Simulation summary

η-Hf3N2 (R-3m)
functional: r²SCAN
remark: metallic, and in good metals electrons carry most of the heat
κel at 300 K from the Wiedemann–Franz relation: 25 W m⁻¹ K⁻¹
bulk-to-shear modulus ratio: 1.47
longitudinal speed of sound: 5.61 km s⁻¹
transverse sound velocity: 3.35 km s⁻¹
average elastic wave velocity vm: 3.71 km s⁻¹
Debye temperature θD: 459 K
lower limit of lattice thermal conductivity: 1.2 W m⁻¹ K⁻¹

Ba2ZnAl7 (P-4m2)
functional: r²SCAN
remark: metallic, and in good metals electrons carry most of the heat
κel at 300 K from the Wiedemann–Franz relation: 27 W m⁻¹ K⁻¹
bulk-to-shear modulus ratio: 1.53
longitudinal speed of sound: 5.18 km s⁻¹
transverse sound velocity: 3.06 km s⁻¹
average elastic wave velocity vm: 3.39 km s⁻¹
Debye temperature θD: 353 K
lower limit of lattice thermal conductivity: 0.77 W m⁻¹ K⁻¹

BaYPd2Ga2 (P-3m1)
functional: r²SCAN
remark: metallic, and in good metals electrons carry most of the heat
κel at 300 K from the Wiedemann–Franz relation: 16 W m⁻¹ K⁻¹
bulk-to-shear modulus ratio: 4.52
longitudinal speed of sound: 3.52 km s⁻¹
transverse sound velocity: 1.45 km s⁻¹
average elastic wave velocity vm: 1.64 km s⁻¹
Debye temperature θD: 171 K
lower limit of lattice thermal conductivity: 0.44 W m⁻¹ K⁻¹

Ta3W2 (I4/mmm)
functional: r²SCAN
remark: metallic, and in good metals electrons carry most of the heat
κel at 300 K from the Wiedemann–Franz relation: 71 W m⁻¹ K⁻¹
bulk-to-shear modulus ratio: 3.74
longitudinal speed of sound: 4.30 km s⁻¹
transverse sound velocity: 1.91 km s⁻¹
average elastic wave velocity vm: 2.15 km s⁻¹
Debye temperature θD: 249 K
lower limit of lattice thermal conductivity: 0.68 W m⁻¹ K⁻¹
observed: Ta0.60W0.40 (alloy, A2 (bcc), Im-3m): Debye temperature = 291 K (calorimetric, low-temperature limit)

BaMg2AuZn (I4mm)
functional: r²SCAN
remark: metallic, and in good metals electrons carry most of the heat
κel at 300 K from the Wiedemann–Franz relation: 29 W m⁻¹ K⁻¹
bulk-to-shear modulus ratio: 2.89
longitudinal speed of sound: 3.25 km s⁻¹
transverse sound velocity: 1.58 km s⁻¹
average elastic wave velocity vm: 1.78 km s⁻¹
Debye temperature θD: 180 K
lower limit of lattice thermal conductivity: 0.41 W m⁻¹ K⁻¹